{"compound": "triclinic ordered Sr0.5Ca0.5ClBr", "space_group": "P-1, triclinic", "method": "PBEsol", "remark": "doubtful", "hole conductivity effective mass (directional harmonic mean) [m0]": 1.669}
{"compound": "TaNb2V2N5", "space_group": "P3m1", "method": "SevenNet-l3i5 (machine-learned potential)", "remark": "without LO-TO splitting", "highest optical phonon frequency at Γ [1/cm]": 725}
{"compound": "cubic TiMnFeGe(1 0 0)", "space_group": "F-43m, cubic", "system": "top layer TiGe, then MnFe", "method": "r2SCAN", "WF [eV]": 3.52}
{"compound": "orthorhombic Mn2PdPt5", "space_group": "Pbam, orthorhombic", "method": "r2SCAN", "calculated E_g^SOC [eV]": 0.00}